First-principles data

TaNbCN in P-6m2, SL with (m, n) = (2, 2) by DFT (PBEsol) => density of states within about 0.4 eV of the Fermi level 0.478 states/eV per atom
Ti2NbAl9 in C2/m by r2SCAN meta-GGA => density of states within about 0.4 eV of the Fermi level 0.337 states/eV per atom